Compound & Method & Remark & Result \\
\hline
Rh3Hf on amorphous Al2O3 & r2SCAN & a learned potential made the glass & work function of the metal surface exposed by separating the interface 4.217 eV; unrelaxed work of adhesion 1.881 J m-2 \\
amorphous HfO$_{2}$ covered by crystalline VWC$_{2}$, with 4.5 O/nm² at the interface & r2SCAN & a learned potential made the glass & work function of the metal surface exposed by separating the interface 5.395 eV \\
amorphous ZrO$_{2}$ covered by largely disordered AgZr, with 4.5 O/nm² at the interface & r2SCAN & a learned potential made the glass & work function of the metal surface exposed by separating the interface 4.050 eV \\
amorphous HfO$_{2}$ covered by Rh$_{3}$Si & r2SCAN & a learned potential made the glass & work function of the metal surface exposed by separating the interface 4.59 eV; unrelaxed work of adhesion 1.56 J m-2 \\
amorphous Al$_{2}$O$_{3}$ covered by Os$_{3}$Ta & r2SCAN & a learned potential made the glass & work function of the metal surface exposed by separating the interface 4.328 eV; unrelaxed work of adhesion 2.579 J m-2 \\
amorphous HfO$_{2}$ covered by W$_{3}$Au & r2SCAN & a learned potential made the glass & work function of the metal surface exposed by separating the interface 4.465 eV; unrelaxed work of adhesion 1.822 J m-2 \\
amorphous ZrO$_{2}$ covered by crystalline HfVN$_{2}$, with 2 O/nm² at the interface & r2SCAN & a learned potential made the glass & work function of the metal surface exposed by separating the interface 4.429 eV; unrelaxed work of adhesion 3.614 J m-2 \\
amorphous Al$_{2}$O$_{3}$ covered by NiW & r2SCAN & a learned potential made the glass & work function of the metal surface exposed by separating the interface 4.447 eV; unrelaxed work of adhesion 1.862 J m-2 \\
amorphous Al$_{2}$O$_{3}$ covered by crystalline RhTa & r2SCAN & a learned potential made the glass & work function of the metal surface exposed by separating the interface 4.426 eV; unrelaxed work of adhesion 2.865 J m-2 \\